First-principles data

PET-MAD-S 1.6 (machine-learned potential) gives In4NPAs2 in P-4m2, tetragonal a unit cell volume of 191.8 Å³ and a number of formula units Z of 1.
r2SCAN+D3(BJ) predicts that WSeTe in P-6m2 has a volume of the unit cell (Z = 2) of 137.2 Å³.
PET-OMAD-S (machine-learned potential) gives SrPt2AlGe in P4/nmm a unit-cell volume of 191.7 Å³ and a number of atoms in the cell of 10.
DFT-PBE gives AlCo8Zr3 in R3m, rhombohedral a volume of the unit cell (hexagonal axes, Z = 3) of 480.0 Å³ and a volume per atom of 13.33 Å³.
HSE12s predicts that ZnTi2Ge3 in Amm2, orthorhombic has a cell volume V of 186.7 Å³ and a number of atoms in the cell of 12.
DFT-r2SCAN gives NbSi2O6 in P-31m a unit cell volume (9 atoms) of 82.32 Å³.
MACE-MPA-0+D3(BJ) (machine-learned potential) gives Ca2SnO4 (calcium orthostannate) in Pnma, orthorhombic a volume of the unit cell (Z = 4) of 437.1 Å³ and a volume per atom of 15.61 Å³.
PET-MAD-S 1.6 (machine-learned potential) predicts that MgNi in Pm-3m has a cell volume (2 atoms) of 27.24 Å³.
r2SCAN+rVV10 predicts that DyNaSe2 in R-3m, rhombohedral has a volume of the conventional unit cell (hexagonal axes, Z = 3) of 300.1 Å³ and a volume per atom of 25.01 Å³.
SG4 predicts that SnLiTi2 in Cmmm, orthorhombic has a volume of the unit cell (Z = 2) of 134.6 Å³.
DFT-r2SCAN predicts that CsTaWO6 in Imma has a volume of the conventional unit cell (Z = 4) of 560.9 Å³ and a volume per atom of 15.58 Å³.
PBE+D3 gives delafossite silver indium oxide in R-3m, rhombohedral a unit cell volume (hexagonal axes) of 184.3 Å³, a number of formula units Z of 3 and a volume per atom of 15.36 Å³.